Simulation summary

| Formula | Symmetry | Theory | Remark | Result |
|---|---|---|---|---|
| ScHf3P4 | Pm-3m | r2SCAN+rVV10 | with spin-orbit coupling | formation energy with respect to competing phases 41 meV/atom |
| Ca2Al3Zr14N19 | P3m1 | DFT-r2SCAN | - | formation energy with respect to competing phases 26 meV/atom; cohesive energy 6.72 eV atom⁻¹; N(E_F) 0.11 per eV per atom |
| Hf4Zr2Mo2ON | I4/mmm | DFT-r2SCAN | - | formation energy with respect to competing phases 55 meV/atom; N(E_F) 0.88 per eV per atom |
| Li2BeZnGa2As4 | P-4m2 | r2SCAN+rVV10 | - | formation energy with respect to competing phases 41 meV/atom |